Compound & Symmetry & System & Method & Result \\
\hline
lithium trihydrogen selenite (Li(H$_2$SeO$_3$)(HSeO$_3$)) & Pc, #7 & holes & r2SCAN with spin–orbit coupling & Seebeck coefficient S at T = 900 K and doping concentration 1e+18 cm⁻³ 776 μV K⁻¹; Seebeck coefficient S at T = 900 K and doping concentration 1e+19 cm⁻³ 578 μV K⁻¹; Seebeck coefficient S at T = 900 K and doping concentration 1e+20 cm⁻³ 379 μV K⁻¹; Seebeck coefficient S at T = 900 K and doping concentration 1e+21 cm⁻³ 184 μV K⁻¹ \\
Cs$_3$Rb$_2$PuF$_9$ & P$\bar{3}$m1, #164 & - & r2SCAN+U & enthalpy of formation -3.2 eV/atom \\
Rb2Pb3Br8 & C2/m & - & r2SCAN+rVV10 & mean atoms-in-molecules (AIM) charge on Rb 0.86 e; mean atoms-in-molecules (AIM) charge on Pb 1.20 e; mean atoms-in-molecules (AIM) charge on Br -0.67 e \\
Ca$_8$Bi$_5$As & I$\bar{4}$, #82 & - & r2SCAN+rVV10 & PDOS(E$_F$) of calcium 3d orbitals per eV per atom of Ca 0.28; PDOS(E$_F$) of bismuth 6s orbitals per eV per atom of Bi 0.006; PDOS(E$_F$) of bismuth 6p orbitals per eV per atom of Bi 1.16; PDOS(E$_F$) of arsenic 4s orbitals per eV per atom of As 0.005; PDOS(E$_F$) of arsenic 4p orbitals per eV per atom of As 0.32 \\